Computed values

Task: estimate the r2SCAN with HSE06 band edges result for Cl at the O position in Ag<sub>5</sub>O<sub>4</sub>PSe (P4/nmm, No. 129) (under the most favorable growth conditions for the defect) (remark: further charges may be stable).
Answer: defect formation energy ΔH<sub>D</sub>,q (q = 0, E<sub>F</sub> = E<sub>V</sub>) 2.14 eV

Task: estimate the r2SCAN+rVV10 with HSE06 band edges result for a S antisite on the Ge site in Ge<sub>4</sub>SSe<sub>3</sub> (P-1, No. 2) (most favourable growth environment for this defect, position 2i, (x, y, z) = (0.24, 0.87, 0.38)).
Answer: defect formation energy ΔH<sub>D</sub>,q (q = +2, E<sub>F</sub> = E<sub>V</sub>) 2.51 eV, defect formation energy ΔH<sub>D</sub>,q (q = +1, E<sub>F</sub> = E<sub>V</sub>) 2.39 eV, defect formation energy ΔH<sub>D</sub>,q (q = 0, E<sub>F</sub> = E<sub>V</sub>) 2.02 eV, defect formation energy ΔH<sub>D</sub>,q (q = -1, E<sub>F</sub> = E<sub>V</sub>) 3.04 eV and defect formation energy ΔH<sub>D</sub>,q (q = -2, E<sub>F</sub> = E<sub>V</sub>) 3.24 eV

Task: estimate the r2SCAN with HSE06 band edges result for Al on Ti's site in Ca2TiO4 (Pnma) (in the growth that favours it most) (remark: further charges may be stable).
Answer: defect formation energy ΔH<sub>D</sub>,q (q = +1, E<sub>F</sub> = E<sub>V</sub>) 1.16 eV and defect formation energy ΔH<sub>D</sub>,q (q = -1, E<sub>F</sub> = E<sub>V</sub>) 2.94 eV

Task: estimate the r2SCAN+rVV10 with HSE06 band edges result for the Ba vacancy in BaCaMgPSb (Cmc2<sub>1</sub>, No. 36) (under the most favorable growth conditions for the defect) (remark: further charges may be stable).
Answer: defect formation energy ΔH<sub>D</sub>,q (q = +2, E<sub>F</sub> = E<sub>V</sub>) 3.52 eV, defect formation energy ΔH<sub>D</sub>,q (q = +1, E<sub>F</sub> = E<sub>V</sub>) 4.17 eV, defect formation energy ΔH<sub>D</sub>,q (q = 0, E<sub>F</sub> = E<sub>V</sub>) 3.66 eV and defect formation energy ΔH<sub>D</sub>,q (q = -2, E<sub>F</sub> = E<sub>V</sub>) 4.09 eV

Task: estimate the r2SCAN with HSE06 band edges result for the Sn vacancy in MgO<sub>5</sub>Sn<sub>2</sub> (Cmcm, No. 63) (under the most favorable growth conditions for the defect) (remark: further charges may be stable).
Answer: defect formation energy ΔH<sub>D</sub>,q (q = +1, E<sub>F</sub> = E<sub>V</sub>) 5.26 eV, defect formation energy ΔH<sub>D</sub>,q (q = 0, E<sub>F</sub> = E<sub>V</sub>) 6.66 eV, defect formation energy ΔH<sub>D</sub>,q (q = -1, E<sub>F</sub> = E<sub>V</sub>) 8.87 eV, defect formation energy ΔH<sub>D</sub>,q (q = -2, E<sub>F</sub> = E<sub>V</sub>) 11.46 eV, defect formation energy ΔH<sub>D</sub>,q (q = -3, E<sub>F</sub> = E<sub>V</sub>) 14.19 eV and defect formation energy ΔH<sub>D</sub>,q (q = -4, E<sub>F</sub> = E<sub>V</sub>) 17.99 eV

Q: What does r2SCAN with HSE06 band edges give for the Ag vacancy in Ag<sub>2</sub>F<sub>6</sub>Se (P4<sub>2</sub>/mnm, No. 136) (under the most favorable growth conditions for the defect) (remark: further charges may be stable; By its imaginary polar vibration the perfect crystal would distort at 0 K, and these numbers are for the undistorted form; Its formation energy is below zero at every Fermi level, so either the crystal takes up this defect in bulk, or a competing phase that would limit it isn't listed)?
A: The defect formation energy ΔH<sub>D</sub>,q (q = -1, E<sub>F</sub> = E<sub>V</sub>) is 0.56 eV.

Q: What does r2SCAN+rVV10 with HSE06 band edges give for F at the O position in C<sub>8</sub>H<sub>13</sub>CdCl<sub>2</sub>N<sub>5</sub>O<sub>4</sub> (P-1, No. 2) (2i site at (0.22, 0.92, 0.41), in equilibrium with the host's decomposition products) (remark: further charges may be stable)?
A: The defect formation energy ΔH<sub>D</sub>,q (q = +1, E<sub>F</sub> = E<sub>V</sub>) is -0.08 eV and the defect formation energy ΔH<sub>D</sub>,q (q = -1, E<sub>F</sub> = E<sub>V</sub>) is 4.26 eV.

Q: What does r2SCAN+rVV10 with HSE06 band edges give for the Rb vacancy in Rb<sub>2</sub>ScTe<sub>4</sub>Y (P2/m, No. 10) (Wyckoff 1a (0, 0, 0), at the chemical potential limit that most favors the defect) (remark: further charges may be stable)?
A: The defect formation energy ΔH<sub>D</sub>,q (q = 0, E<sub>F</sub> = E<sub>V</sub>) is 0.71 eV and the defect formation energy ΔH<sub>D</sub>,q (q = -1, E<sub>F</sub> = E<sub>V</sub>) is 0.81 eV.

Task: estimate the r2SCAN with HSE06 band edges result for the O vacancy in KTP-type potassium germanyl phosphate (Wyckoff 4a (0.23, 0.55, 0.69), at the chemical potential limit that most favors the defect).
Answer: defect formation energy ΔH<sub>D</sub>,q (q = +2, E<sub>F</sub> = E<sub>V</sub>) -4.41 eV, defect formation energy ΔH<sub>D</sub>,q (q = +1, E<sub>F</sub> = E<sub>V</sub>) -1.23 eV, defect formation energy ΔH<sub>D</sub>,q (q = 0, E<sub>F</sub> = E<sub>V</sub>) 1.63 eV, defect formation energy ΔH<sub>D</sub>,q (q = -1, E<sub>F</sub> = E<sub>V</sub>) 6.03 eV and defect formation energy ΔH<sub>D</sub>,q (q = -2, E<sub>F</sub> = E<sub>V</sub>) 10.66 eV

Q: What does r2SCAN with HSE06 band edges give for O at the N position in Cs<sub>2</sub>Pd(N<sub>3</sub>)<sub>4</sub> (cesium tetraazidopalladate(II)) (P2<sub>1</sub>/c, No. 14) (4e site (0.23, 0.52, 0.08), in equilibrium with the decomposition products of the host)?
A: The defect formation energy ΔH<sub>D</sub>,q (q = +1, E<sub>F</sub> = E<sub>V</sub>) is -0.25 eV, the defect formation energy ΔH<sub>D</sub>,q (q = 0, E<sub>F</sub> = E<sub>V</sub>) is 1.22 eV and the defect formation energy ΔH<sub>D</sub>,q (q = -1, E<sub>F</sub> = E<sub>V</sub>) is 3.08 eV.

Task: estimate the r2SCAN with HSE06 band edges result for a N substitutional on Se in Tb3CuSiSe7 (P6_3) (Wyckoff position 6c at (0.1, 0.58, 0.74), growth conditions giving the defect its lowest formation energy) (remark: further charges may be stable).
Answer: defect formation energy ΔH<sub>D</sub>,q (q = +1, E<sub>F</sub> = E<sub>V</sub>) 2.97 eV, defect formation energy ΔH<sub>D</sub>,q (q = 0, E<sub>F</sub> = E<sub>V</sub>) 2.88 eV and defect formation energy ΔH<sub>D</sub>,q (q = -1, E<sub>F</sub> = E<sub>V</sub>) 3.23 eV

Task: estimate the r2SCAN with HSE06 band edges result for interstitial Y in N<sub>2</sub>S<sub>3</sub>Y<sub>4</sub> (Pnnm, No. 58) (under the most favorable growth conditions for the defect) (remark: further charges may be stable).
Answer: defect formation energy ΔH<sub>D</sub>,q (q = +3, E<sub>F</sub> = E<sub>V</sub>) -1.32 eV